First-principles data

Task: estimate the DFT (r2SCAN) result for amorphous Ti₃₀Ta₂₃W₁₅B₃₂ (remark: a learned potential made the glass; this method failed its lab check).
Answer: total thermal conductivity at 100 K 1.59 W m⁻¹ K⁻¹, total thermal conductivity at 150 K 2.28 W m⁻¹ K⁻¹, total thermal conductivity at 200 K 2.95 W m⁻¹ K⁻¹, total thermal conductivity at 250 K 3.61 W m⁻¹ K⁻¹, total thermal conductivity at 400 K 5.58 W m⁻¹ K⁻¹ and total thermal conductivity at 500 K 6.91 W m⁻¹ K⁻¹